r²SCAN+rVV10 run on C₁₂H₃₆Br₂P₄Tc [I-42m, No. 121] finished: volume = 9.5 Å³ per atom
r²SCAN run on InCaLi₂ [Fm-3m, No. 225] finished: volume = 22.1 Å³ per atom
r²SCAN run on Ga₄IrCa [Cmcm, No. 63] finished: volume = 18.3 Å³ per atom
r²SCAN run on Nb₂ON₂F [Fmmm, No. 69] finished: volume = 13.6 Å³ per atom
optB88-vdW run on Al₄NiRh₃ [P4/mmm, No. 123] finished: volume = 13.4 Å³ per atom
r²SCAN run on Mn2Ni9Ge [P4/mmm] finished: volume = 11.1 Å³ per atom
HSE run on ZnMgS₂ [Cc, No. 9] finished: volume = 21.2 Å³ per atom
r²SCAN run on wurtzite BeTe [P63mc], at 1 GPa finished: volume = 22.3 Å³ per atom
r²SCAN+rVV10 run on SnLi₂Br₄ [C2/m, No. 12] finished: volume = 27.4 Å³ per atom
GGA-PBEsol run on TiCd₆O₈ [Fm-3m, No. 225] finished: volume = 13.4 Å³ per atom
r²SCAN run on Pd₄Ni₂Ge₃ [Amm2, No. 38] finished: volume = 14.1 Å³ per atom
r²SCAN run on GaPt₂Y₂ [Immm, No. 71] finished: volume = 20.6 Å³ per atom